When Ca2 Hg1 Pt2 (space group Immm, #71) is calculated with r²SCAN, the average volume per atom is 22.3 Å³/atom.
When Cu1 K2 P1 (space group Cmcm, #63) is calculated with HSE06, the average volume per atom is 26.6 Å³/atom.